DFT results

## Cs2RbKBr4 in P2/m
r2SCAN+rVV10 results
electron effective mass: 0.39 electron masses

## AgHgAsS3 in Cc
r²SCAN results
electron effective mass: 0.61 electron masses

## HfZrN2I2 in Pmm2
r2SCAN+rVV10 results
electron effective mass: 0.47 electron masses

## GaSiS in R-3m
HSE06 with spin-orbit coupling where it matters, over all directions results
electron effective mass: 0.22 electron masses

## Li2CdUSe4 in P2/m
r²SCAN results
electron effective mass: 4.60 electron masses

## Ca3SeO6 in R-3
WC results
electron effective mass: 0.66 electron masses

## CsKTeBr4I2 in I-4m2
r²SCAN results
electron effective mass: 0.38 electron masses

## AgNi2F6 in P-1
r2SCAN+U results
electron effective mass: 3.90 electron masses

## CaNi2F6 in P-31m
r2SCAN+U results
electron effective mass: 8.80 electron masses

## SrGaTlS4 in P4/nbm
DFT-LDA results
electron effective mass: 0.28 electron masses

## CuZnGePN4 in I-4
HSE06 with spin-orbit coupling where it matters, over all directions results
electron effective mass: 0.34 electron masses

## BaSeO3 in R3c
r²SCAN results
electron effective mass: 0.97 electron masses